Computed values

compound, symmetry, theory, remark, result
CaMn2Si4O12, C2, MACE-MPA-0 (machine-learned potential), -, cell volume V 443.2 Å³; number of formula units Z 2; volume per atom 11.66 Å³
sodium hydrogen sulfide (NaHS), C2, DFT (PBEsol), -, cell volume V (Z = 4) 261.0 Å³; volume per atom 21.75 Å³
YLaMgO4, I4mm, MS2, -, cell volume V 177.3 Å³; number of formula units Z 2
AlMn2LaMg, F222, PET-OMat-S (machine-learned potential), doubtful: it relaxed to a cell whose proportions differ from the given one's by over 8%, cell volume V 418.3 Å³; number of formula units Z 4
Bi2K3Br9, P1, r²SCAN+rVV10, -, cell volume V (Z = 1) 492.0 Å³; volume per atom 35.14 Å³
Ir2Co, P63/mmc, DFT (r2SCAN), -, cell volume V (Z = 2) 79.74 Å³
SnZrPb2O6, Imm2, DFT (PBEsol), -, cell volume V (Z = 2) 283.2 Å³
BaAg2MnS4, I222, DFT (PBEsol), -, cell volume V (16 atoms) 344.6 Å³; volume per atom 21.54 Å³
SrBa5Te2Se4, C2/m, hybrid DFT (HSE06), -, cell volume V 906.7 Å³; number of formula units Z 2
Pt4Cr, I4/m, DFT (r2SCAN), not the ground state, cell volume V (Z = 2) 150.6 Å³; volume per atom 15.06 Å³
In3Ru, P42/mnm, revPBE+D3, -, cell volume V 354.7 Å³; number of formula units Z 4
V, Im-3m, SCAN, -, cell volume V 26.30 Å³; number of atoms in the cell 2